Calculated properties

* CsPb<sub>2</sub>NiCl<sub>8</sub> (space group P-1, #2): r2SCAN+U+rVV10 theoretical band gap with spin-orbit coupling 0.00 eV